Task: estimate the r2SCAN+U result for Ac4Co3FeO12 (P-1).
Answer: nearest neighbours (Co–O) 1.90 Å, nearest neighbours (Fe–O) 1.98 Å and nearest neighbours (Ac–O) 2.64 Å